When a (110)-cut slab of AuSn (~15 Å thick, outermost Sn replaced by In) is calculated with PBEsol, the mean distance to the nearest neighbour is 2.969 Å, the height between the outermost atoms is 12.44 Å and the distance from a replaced site to the nearest atom of the rest of the film is 3.023 Å.
We ran PBEsol on SrTl (Pm-3m) (constrained to the SrCd lattice) and found that its mean distance to the nearest neighbour is 3.442 Å and its mean distance from the Tl site to its 8 nearest neighbours is 3.442 Å.
When CdGaAsSe (R3m) (on the lattice of CdGaAsS) is calculated with r2SCAN, the mean distance to the nearest neighbour is 2.446 Å and the mean distance from the Se site to its 4 nearest neighbours is 2.539 Å.
When the (11-20) surface of Lu<sub>2</sub>O<sub>2</sub>Se (P6<sub>3</sub>/mmc) (film 7.4 angstroms in thickness) is calculated with HSE06, the mean distance to the nearest neighbour is 2.272 Å, the distance between the film's outermost nuclei is 6.553 Å and the shortest distance between two atoms is 2.120 Å.